ordered Zn₀.₂₅Hg₀.₇₅Se in Amm2 | N12 | volume of the unit cell 442.9 Å³ | number of atoms in the cell 16
Th₃Si₄ in P4̄m2 | r2SCAN meta-GGA | volume of the unit cell 159.1 Å³ | number of atoms in the cell 7
Ge₃C₅ in P4̄3m | DFT (PBEsol) | volume of the unit cell 80.85 Å³ | number of atoms in the cell 8 | volume per atom 10.11 Å³
CsAgO₂ in Pmmm | r2SCAN meta-GGA | volume of the unit cell 78.71 Å³ | number of formula units Z 1 | volume per atom 19.68 Å³
NaPdPaTe₃ in Cmcm | r2SCAN+rVV10 | volume of the unit cell (Z = 4) 679.7 Å³ | volume per atom 28.32 Å³
NaCl-type calcium telluride | r2SCAN+rVV10 | volume of the unit cell (8 atoms) 255.9 Å³
L10 NiCu | MEAM (force field) | volume of the unit cell 22.70 Å³ | number of atoms in the cell 2
HfZr3Pd2 in Fd-3m | r2SCAN meta-GGA | volume of the unit cell 1949 Å³ | number of formula units Z 16
Sc₂TeSe₂ in Immm | HSE06 hybrid DFT | volume of the unit cell 270.1 Å³ | number of formula units Z 2
CaHg2 in P6/mmm | r2SCAN meta-GGA | volume of the unit cell 75.33 Å³ | number of formula units Z 1
Ni6Pt5 in P1 | r2SCAN meta-GGA | volume of the unit cell 143.2 Å³ | number of formula units Z 1
La3TlO in Pm-3m | r2SCAN meta-GGA | volume of the unit cell 131.2 Å³ | number of formula units Z 1 | volume per atom 26.24 Å³
Re₆Pb₂MnO₁₈ in R3̄m | PBE+U | volume of the unit cell (hexagonal axes) 1101 Å³ | number of atoms in the cell 81
Zr₃Sn in P6₃/mmc | vdW-DF3-opt1 | volume of the unit cell (Z = 2) 173.1 Å³
Ba₃SrAu₂O₄Br₂ in Cm | DFT (PBEsol) | volume of the unit cell 606.0 Å³ | number of formula units Z 2
Zn₂Ge₂As₃P in C2 | r2SCAN meta-GGA | volume of the unit cell (16 atoms) 349.3 Å³
AgGaAl in P3m1 | r2SCAN meta-GGA | volume of the unit cell 50.01 Å³ | number of atoms in the cell 3 | volume per atom 16.67 Å³
lanthanum monoxide (LaO) in P6₃/m | r2SCAN+rVV10 | volume of the unit cell (Z = 6) 299.4 Å³
c-boron phosphide | RPBE+D3 | volume of the unit cell (Z = 4) 93.78 Å³
SnGeSe₂ in Pmn2₁ | r2SCAN+rVV10 | volume of the unit cell 203.6 Å³ | number of formula units Z 2
MoCd12 in Im-3 | r2SCAN meta-GGA | volume of the unit cell (Z = 2) 561.3 Å³
Pb₆Si₃C in I4̄m2 | DFT (PBEsol) | volume of the unit cell 545.2 Å³ | number of atoms in the cell 20
TiMoN in P4/mmm | DFT-LDA | volume of the unit cell (Z = 1) 34.52 Å³ | volume per atom 11.51 Å³
Sn2CGe in P-4m2 | DFT (PBE) | volume of the unit cell (Z = 1) 91.75 Å³
Y₂Pt₉Cu in P4/mmm | r2SCAN meta-GGA | volume of the unit cell 195.6 Å³ | number of formula units Z 1
Zr₅Ge₃P in P6₃/mcm | r2SCAN meta-GGA | volume of the unit cell 338.0 Å³ | number of atoms in the cell 18
Ga₃AlAs₄ in R3m | GFN1-xTB (tight binding) | volume of the unit cell (hexagonal axes) 562.3 Å³ | number of formula units Z 3
Tl₂TeI₆ in P2₁/c | PBE0 | volume of the unit cell 785.5 Å³ | number of formula units Z 2 | volume per atom 43.64 Å³
Ba₄HgAl₆O₁₄ in I4̄2m | r2SCAN meta-GGA | volume of the unit cell 887.0 Å³ | number of atoms in the cell 50
Ga₅AlAs₄Sb₂ in P3m1 | PET-OMAD-S (machine-learned potential) | volume of the unit cell (Z = 1) 295.3 Å³ | volume per atom 24.61 Å³
carbon (C) in R3̄m | DFT-LDA | volume of the unit cell (hexagonal axes) 106.0 Å³ | number of atoms in the cell 12
tantalum tetratelluride (TaTe₄) in P4/mcc | SCAN | volume of the unit cell 296.4 Å³ | number of formula units Z 2